Computed values

Ho8Bi3O8Te (P-3m1) by r2SCAN meta-GGA -> CIELAB a* − b* 1.0
LaGaBiSb (C2221) by r2SCAN+rVV10 -> CIELAB a* − b* 2.1